DFT results

Within r2SCAN, orthorhombic Sc2Au3Al5 (space group Cmc2_1, No. 36) is found to have a calculated density of 7.64 g/cm3, a decomposition energy (negative if stable) of -4 meV/atom, a cohesive energy of 4.29 eV atom⁻¹ and a density of states at the Fermi level of 0.28 per eV per atom.
Within r2SCAN, Fe3Al2 (space group R-3m) is found to have a calculated density of 5.43 g/cm3, a decomposition energy (negative if stable) of 133 meV/atom, a cohesive energy of 4.34 eV atom⁻¹ and a density of states at the Fermi level of 0.45 per eV per atom.
Within r2SCAN, triclinic Ba2CaRuSb3 (space group P-1, No. 2) is found to have a calculated density of 5.53 g/cm3, a decomposition energy (negative if stable) of 107 meV/atom, a cohesive energy of 3.79 eV atom⁻¹ and a density of states at the Fermi level of 0.21 per eV per atom.
Within r2SCAN, triclinic Sr3CuNbN4 (space group P-1, No. 2) (no spin) is found to have a calculated density of 4.63 g/cm3 and a cohesive energy of 4.84 eV atom⁻¹.
amorphous Si0.8La0.08Mg0.06Ti0.06O1.9 was studied in a learned potential, where its mass density (ρ) equals 2.575 g/cm3, its atomic number density ρ_0 equals 65.857 atoms/nm³ and its cation coordination number (average) equals 4.248.
orthorhombic BaSr3Bi2O (space group Immm, No. 71) was studied in HSE06, where its calculated density equals 5.934 g/cm3, its average nearest-neighbor distance equals 2.922 Å, its lattice parameter a equals 5.077 Å, its unit-cell parameter b equals 5.157 Å, its c-axis length equals 17.83 Å and its mean Ba NN distance equals 2.579 Å.
Within r2SCAN+rVV10, CsBaTa3Ru8In2Sn5 (space group Pmmm) is found to have a calculated density of 10.78 g/cm3, a decomposition energy (negative if stable) of 100 meV/atom, a cohesive energy of 5.53 eV atom⁻¹ and a density of states at the Fermi level of 0.05 per eV per atom.
monoclinic Ti6CN (space group C2/m, No. 12) was studied in r2SCAN (remark: elastically unstable), where its calculated density equals 4.57 g/cm3.
InSbSe (space group Pnma) was studied in r2SCAN+rVV10, where its calculated density equals 5.92 g/cm3, its decomposition energy (negative if stable) equals -20 meV/atom and its cohesive energy equals 3.17 eV atom⁻¹.
Within r2SCAN, hexagonal Ho6MnBi2 (space group P-62m, No. 189) is found to have a calculated density of 9.58 g/cm3, a decomposition energy (negative if stable) of -53 meV/atom and a density of states at the Fermi level of 0.34 per eV per atom.
trigonal Sc2TiSnO6 (space group P-3, No. 147) was studied in r2SCAN+rVV10, where its calculated density equals 4.31 g/cm3, its decomposition energy (negative if stable) equals 39 meV/atom and its cohesive energy equals 6.62 eV atom⁻¹.
Within r2SCAN, orthorhombic AuRuO2 (space group Imm2, No. 44) is found to have a calculated density of 10.27 g/cm3, a decomposition energy (negative if stable) of 219 meV/atom, a cohesive energy of 4.53 eV atom⁻¹ and a density of states at the Fermi level of 0.31 per eV per atom.
Within r2SCAN+U, trigonal NiTa2O6 (space group P321, No. 150) is found to have a calculated density of 8.70 g/cm3 and a decomposition energy (negative if stable) of -34 meV/atom.
Within r2SCAN+rVV10, hexagonal AcZnIn (space group P6_3mc, No. 186) is found to have a calculated density of 8.09 g/cm3, a decomposition energy (negative if stable) of -25 meV/atom, a cohesive energy of 3.24 eV atom⁻¹ and a density of states at the Fermi level of 0.12 per eV per atom.
amorphous Sn0.7Si0.16Zn0.14O1.86 was studied in r2SCAN+rVV10 (remark: a learned potential made the glass), where its mass density (ρ) equals 5.80 g/cm3.
rhombohedral HfAl8C7 (space group R-3m, No. 166) was studied in r2SCAN, where its calculated density equals 4.29 g/cm3, its decomposition energy (negative if stable) equals 7 meV/atom, its cohesive energy equals 5.85 eV atom⁻¹ and its density of states at the Fermi level equals 0.09 per eV per atom.